## α-bismuth tetratitanate, free holes
HSE06 + SOC results
thermoelectric power (TEP) at 900 K with doping of 1e+18 per cubic centimetre: 747 μV K⁻¹
thermoelectric power (TEP) at 900 K with doping of 1e+19 per cubic centimetre: 548 μV K⁻¹
thermoelectric power (TEP) at 900 K with doping of 1e+20 per cubic centimetre: 350 μV K⁻¹
thermoelectric power (TEP) at 900 K with doping of 1e+21 per cubic centimetre: 158 μV K⁻¹

## cubic SrLa2O4 [Fd-3m, #227], La antisite on the Sr site
r2SCAN with HSE06 band edges results
remark: further charges may be stable
unpaired-electron count n_unp at a net charge of +1: 0.00
unpaired-electron count n_unp at a net charge of 0: 1

## TaFeSi [Cmcm]
r²SCAN results
DOS at EF with SOC: 0.46 per eV per atom
cohesive energy including spin-orbit coupling: 6.08 eV/atom

## monoclinic Ca2Fe2As2N [C2/m, #12]
r²SCAN results
elastic shear modulus: 39.7 GPa
modulus of elasticity: 100 GPa
transverse contraction ratio: 0.26
density ρ: 4.75 g/cm^3
incompressibility K: 69.3 GPa
A^U: 0.40

## tetragonal Ba3Y2O6 [I4/mmm, #139]
r²SCAN results
pressure derivative of the highest mode frequency: 6.5 cm-1/GPa
Grüneisen constant of the highest-frequency vibration: 1.04
min. Grüneisen γ (modes ≥ 50 cm-1): -0.05
volumetric elastic modulus: 91 GPa

## Ag(100)/FeAs2(101)
r2SCAN+rVV10 results
remark: this method failed a lab check: work of separation
work of separation W_sep: 1.98 J m-2

## orthorhombic Sr(H2S)(SH)2 [Pmc21, #26]
r2SCAN+rVV10 results
m*e (∥ layers): 1.4 m_e
electron density-of-states effective mass: 1.0 m_e
effective density of states in the conduction band at 300 K: 2.5e+19 cm⁻³
splitting between the lowest and second-lowest conduction bands: 0.47 eV
effective mass of a hole (m*h): 5.3 m_e
in-plane hole effective mass: 4.2 m_e

## tetragonal Ti2VFe [P4/mmm, #123]
r²SCAN results
ΘCW: -1170 K

## monoclinic CaAg2MgF6 [P21/c, #14]
r²SCAN results
elastic shear modulus: 26.5 GPa
modulus of elasticity: 71.8 GPa
transverse contraction ratio: 0.35
density ρ: 4.87 g/cm^3
incompressibility K: 81.6 GPa
A^U: 0.28

## hexagonal Zr2Zn2GaAl [P-6m2, #187]
r²SCAN results
average QTAIM atomic volume of Zr: 15.9 Å3
average QTAIM atomic volume of Zn: 19.1 Å3
average QTAIM atomic volume of Ga: 19.2 Å3
average QTAIM atomic volume of Al: 14.4 Å3

## Bi2Ga4O9 [Pbam], electrons
r2SCAN + SOC results
thermoelectric power (TEP) at 300 K with doping of 1e+18 per cubic centimetre: -464 μV K⁻¹
thermoelectric power (TEP) at 300 K with doping of 1e+19 per cubic centimetre: -270 μV K⁻¹
thermoelectric power (TEP) at 300 K with doping of 1e+20 per cubic centimetre: -105 μV K⁻¹
thermoelectric power (TEP) at 300 K with doping of 1e+21 per cubic centimetre: -31 μV K⁻¹

## trigonal Tl3PbZn2F9 [P-3m1, #164]
r²SCAN results
Pb 6p orbital occupancy per atom: 0.7
DOS-weighted average of E − E_VBM over occupied Pb 6p states: -4.03 eV
Zn 3d orbital occupancy per atom: 10
DOS-weighted average of E − E_VBM over occupied Zn 3d states: -3.87 eV
F 2p orbital occupancy per atom: 5.7
DOS-weighted average of E − E_VBM over occupied F 2p states: -3.13 eV

## MgLaPt2Al2 [P-3m1]
SevenNet-l3i5 (machine-learned potential) results
volume per atom: 19.9 Å³ per atom

## tetragonal AgCuIn2Te4 [I-42m, #121], free holes
r2SCAN + SOC results
remark: The undoped crystal's own electrons and holes change the coefficient by 10 μV/K or more up to 10¹⁸ per cm³ at 300 K, up to 10¹⁹ at 600 K and up to 10²⁰ at 900 K, and the second set's often at heavier doping and lower temperature too. Those values, of which some even have their sign reversed, hang on the gap, and on giving electrons and holes the same relaxation time. r2SCAN usually makes a gap too narrow. HSE06 gives these bands a gap of 0.52 eV
peak thermoelectric power factor per relaxation time at 300 K: 4.7 ×10¹⁰ W/(m K² s)
peak thermoelectric power factor per relaxation time at 600 K: 15 ×10¹⁰ W/(m K² s)
peak thermoelectric power factor per relaxation time at 900 K: 32 ×10¹⁰ W/(m K² s)

## Zr2Ta3Ga4 [P21/c]
r²SCAN results
minimum Ga–Ga interatomic distance: 2.51 Å
nearest-neighbour Ta–Ga distance: 2.59 Å
nearest-neighbour Zr–Ga distance: 2.75 Å

## orthorhombic ZrCoAu [Cmcm, #63]
r²SCAN results
computed Eg: 0.00 eV

## hexagonal FeTa3S6 [P6322, #182]
r²SCAN results
volume per atom: 17.8 Å³ per atom

## V2Cr4Al3C3 [C2/c]
r²SCAN results
magnetic moment per atom: 0.00 μB per atom

## tetragonal AgCuPSe4 [I-4, #82]
r2SCAN+rVV10 results
wavelength of the reflectance dip: 460 nm
reflectance at the dip minimum: 21 %

## trigonal MgZnNiTi3O9 [P3, #143]
r2SCAN+U and HSE06 results
second-order elastic constant C11: 347 GPa
second-order elastic constant C12: 164 GPa
second-order elastic constant C13: 110 GPa
second-order elastic constant C33: 282 GPa
second-order elastic constant C44: 67.4 GPa
second-order elastic constant C14: -14.9 GPa

## trigonal MgCd3S3Se [P3m1, #156], (0001) in-plane biaxial strain of -2.4%
GGA-PBEsol results
wavenumber of the lowest-lying optical phonon at the Brillouin zone centre (negative if imaginary): 29.08 cm⁻¹

## beta-silicon nitride [P63/m, #176], free holes
r2SCAN + SOC results
peak thermoelectric power factor per relaxation time at 300 K: 8.4 ×10¹⁰ W/(m K² s)
peak thermoelectric power factor per relaxation time at 600 K: 22 ×10¹⁰ W/(m K² s)
peak thermoelectric power factor per relaxation time at 900 K: 38 ×10¹⁰ W/(m K² s)

## PrCuS2(001) contacted by Cu(111)
r2SCAN+rVV10 with HSE06 band edges results
remark: this method failed a lab check: a barrier's change between two metals on one substrate; 4f levels left out
n-type Schottky barrier height: 0.908 eV
p-type Schottky barrier height: 1.15 eV

## Cs2PdSe2 [Immm]
r2SCAN+rVV10 results
mh* (∥ b): 0.91 m_e
hole eff. mass (a direction): 1.1 m_e
c-axis hole mass mh,c: 2.0 m_e